DFT results

formula, space group, method, remark, net moment per formula unit [μB]
rhombohedral LiRuAs₂O₆, R3, hybrid DFT (HSE06), not the ground state; doubtful, 3.0